DFT results

r2SCAN+rVV10 predicts that S7Tb5 (C2/m) has a D_calc of 6.18 g/cm3, an energy relative to competing phases of 5 meV per atom and a density of states at the Fermi energy of 0.11 per eV per atom.
PBEsol on HSE06 bands + SOC gives BeHgS2 (P-4m2) (remark: doubtful) a μh,ab (300 K) of 26.18 cm2/V·s, a hole drift mobility μp (∥ c, T = 300 K) of 37.68 cm2/V·s, a 300 K mobility of holes in the loading direction of 37.68 cm2/V·s and a μp (⊥ stress, avg., 300 K) of 26.18 cm2/V·s.
r2SCAN predicts that europium hydride chloride (P4/nmm) (-1% uniaxial strain along [110]) has a magnetic moment of 2.33 Bohr magnetons per atom.
HSE06 predicts that C on O's site next to interstitial Cu in α-Al2O3 (R-3c) (remark: C_O–Cu_i(+7) may not be converged; C_O–Cu_i(+5) can rearrange into a lower defect; C_O–Cu_i(+5) may not be converged; the host may rearrange around C_O–Cu_i(+5); the host may rearrange around C_O–Cu_i(+7); a level of C_O–Cu_i may be missing) has a (7+/5+) level relative to the valence band maximum of 0.67 eV and a (7+/5+) level's depth below the conduction band minimum of 7.44 eV.
r2SCAN predicts that Eu2IrRhSn4 (Amm2) has a Eu spin moment magnitude (with SOC) of 6.74 Bohr magnetons and a total spin magnetic moment with spin-orbit coupling of 13.73 μB per formula unit.
r2SCAN predicts that MnNiZn (Cmcm) has a cell volume per atom of 12.5 Å3/atom.
HSE06 gives AgAlTe4Zn2 (I-42m) an effective mass of electrons of 0.13 m₀.
HSE06 + SOC gives electrons in C14H8Li2O4 (P21/c) a maximum PF/τ at room temperature of 10 ×10¹⁰ W/(m K² s), a maximum PF/τ at 600 K of 15 ×10¹⁰ W/(m K² s) and a maximum PF/τ at 900 K of 16 ×10¹⁰ W/(m K² s).
r2SCAN shifted to the HSE06 gap gives B3Ca4LiN6 (Im-3m) a lowest photon energy with direct absorption coefficient α_dir ≥ 10 μm⁻¹ of 4.76 eV, a 589 nm absorption coefficient due to k-conserving transitions of 0.00 per μm and an ideal solar conversion efficiency of a 0.5 micron thick PV cell without phonon-assisted absorption of 0.0 %.
r2SCAN gives ordered YMg0.75Cd0.25 (P4/mmm) a R(450 nm) of 53 %, a R(550 nm) of 52 %, a R(633 nm) of 52 % and a R(650 nm) of 53 %.
Measurements on BiFeO3 (perovskite) find a saturation moment per atom of 0.01 μB (in a saturating field, 5 K, weak ferromagnetism of canted antiferromagnet, epitaxial film, SQUID magnetometry). r2SCAN+U gives bismuth ferrite (R-3) a magnetic moment of 0.00 Bohr magnetons per atom.
r2SCAN+rVV10 gives CuIP4Se4 (Cmce) a √⟨u_a²⟩ of Cu at 298 K of 0.122 Å, an rms displacement of Cu along the b axis at 298 K of 0.163 Å, an rms displacement of Cu along c at 298 K of 0.117 Å, a √⟨u_a²⟩ of P at 298 K of 0.107 Å, an rms displacement of P along the b axis at 298 K of 0.153 Å and an rms displacement of P along c at 298 K of 0.124 Å.